DFT results

BaSrSn4 (P2/m) by DFT (r2SCAN) => mean Bader effective charge QB of Ba 1.24 e, mean Bader effective charge QB of Sr 1.38 e, mean Bader effective charge QB of Sn -0.66 e
Mn4Ga2CN (P-3m1, No. 164) by DFT (r2SCAN) => mean Bader effective charge QB of Mn 0.92 e, mean Bader effective charge QB of Ga -0.34 e, mean Bader effective charge QB of C -1.38 e, mean Bader effective charge QB of N -1.59 e